Computed values

r2SCAN, harmonic, at constant volume run on CsIO4 in I41/a finished: molar heat capacity at constant volume at 298 K (harmonic, r²SCAN) = 118.8 J/(mol K)
r2SCAN, harmonic, at constant volume run on Co2NiBe2B in Cmcm, element: Ni finished: molar heat capacity at constant volume at 298 K (harmonic, r²SCAN) = 114.0 J/(mol K)
r2SCAN, harmonic, at constant volume run on RbKNb2O6 in Cm finished: molar heat capacity at constant volume at 298 K (harmonic, r²SCAN) = 199 J/(mol K)
r2SCAN, harmonic, at constant volume run on MgOsGe2 in Cmcm finished: molar heat capacity at constant volume at 298 K (harmonic, r²SCAN) = 92.8 J/(mol K)
r2SCAN, harmonic, at constant volume run on LaPtSb in F-43m, element: Pt finished: molar heat capacity at constant volume at 298 K (harmonic, r²SCAN) = 73.2 J/(mol K)